crystal; symmetry; system; functional; mobility of electrons in the photodiode [cm²/(V s)]; mobility of holes in the photodiode [cm²/(V s)]
LiGaO2; Pna21; wavelength: 193, thickness: 1200, diameter: 40, bias: 3, gap: HSE06, bands: semilocal; AMSET (on r2SCAN's bands); 125.7; 10.9
YN; F-43m; wavelength: 266, thickness: 1000, diameter: 30, bias: 2, gap: HSE06, bands: semilocal; AMSET (on r2SCAN's bands); 53.3; 36.3